Task: estimate the self-consistent phonons (a learned potential corrected by r2SCAN, on DFT's structure as the potential relaxed it when warm) result for LaRh3P (space group P4mm) (temperature: 300).
Answer: SCPH lowest static phonon frequency of the superlattice at 300 K with an interatomic potential corrected to the r2SCAN level 42 cm-1, lowest static phonon frequency among unit-cell-doubling modes at 300 K from SCPH using an r²SCAN-corrected interatomic potential 54 cm-1, lowest static optical phonon frequency at Γ (SCPH, r²SCAN-corrected potential, 300 K) 97 cm-1, lattice anharmonicity σ for thermal plus zero-point displacements at 300 K by SCPH with an r2SCAN-corrected machine-learning force field 0.20, volume at 300 K from SCPH with an r2SCAN-corrected machine-learned potential 17.49 Å3/atom and vibrational free energy F_vib at T = 300 K (SCPH, r²SCAN-corrected ML potential) -23.5 meV atom⁻¹